First-principles data

CaCu2S2 (I41/amd) | HSE06 | computed minimum direct band gap 2.75 eV | computed SOC-corrected band gap 2.73 eV